Au4Hf (space group I4/m), element: Au | PBEsol, harmonic | lowest Γ-point optical phonon frequency (PBEsol, negative if imaginary): 79 cm-1 | PBEsol maximum zone-center phonon frequency without the nonanalytic term: 142 cm-1 | PBEsol frequency of the softest cell-doubling mode (negative values denote imaginary modes): 44 cm-1 | PBEsol frequency of the most unstable phonon mode (negative, or 0 if no mode is unstable): 0 cm-1 | highest phonon frequency calculated with PBEsol: 158 cm-1 | average phonon frequency (PBEsol): 101 cm-1
AlBaGe (space group P-6m2), at: A | PBEsol, harmonic | lowest Γ-point optical phonon frequency (PBEsol, negative if imaginary): 56 cm-1 | PBEsol maximum zone-center phonon frequency without the nonanalytic term: 342 cm-1 | PBEsol frequency of the softest cell-doubling mode (negative values denote imaginary modes): 10 cm-1 | PBEsol frequency of the most unstable phonon mode (negative, or 0 if no mode is unstable): -21 cm-1 | highest phonon frequency calculated with PBEsol: 342 cm-1 | frequency of the lowest phonon branch at A calculated with PBEsol (negative values denote imaginary frequencies): 10 cm-1